Simulation summary

triclinic B2F10O24P8Zr3 (P-1) by r2SCAN+rVV10 -> volume of the unit cell 631.2 Å³, number of formula units Z 1, volume per atom 13.43 Å³
tetragonal CeCoGeH (P4/nmm) by PET-OMat-S (machine-learned potential) -> volume of the unit cell 118.0 Å³, number of formula units Z 2, volume per atom 14.74 Å³
trigonal AlSc3Zn2 (P-3m1) by r2SCAN -> volume of the unit cell 112.7 Å³, number of formula units Z 1
tetragonal Br2Ca3H4 (I4/mmm) by r2SCAN+rVV10 -> volume of the unit cell (Z = 2) 309.2 Å³
monoclinic AuF5Hg (C2/m) by PBEsol -> volume of the unit cell 236.1 Å³, number of formula units Z 2
α-zirconium by r2SCAN -> volume of the unit cell 46.87 Å³, number of atoms in the cell 2
chalcopyrite silver indium ditelluride by PBEsol -> volume of the unit cell (Z = 4) 528.0 Å³
rhombohedral BaLi2O7V2 (R32) by r2SCAN -> volume of the unit cell (hexagonal axes, Z = 3) 634.3 Å³, volume per atom 17.62 Å³
rhombohedral CdCl6Cs3K (R-3c) by r2SCAN+rVV10 -> volume of the unit cell (hexagonal axes, 66 atoms) 2206 Å³, volume per atom 33.42 Å³
monoclinic ILa2Os2 (C2/m) by r2SCAN+rVV10 -> volume of the unit cell (10 atoms) 287.2 Å³
hexagonal GaN2Sc3 (P63/mmc) by LDA -> volume of the unit cell 163.0 Å³, number of formula units Z 2
trigonal In2SSiTe2 (P3m1) by SOGGA11 (remark: doubtful: it relaxed to a cell whose proportions differ from the given one's by over 8%) -> volume of the unit cell 147.6 Å³, number of atoms in the cell 6, volume per atom 24.60 Å³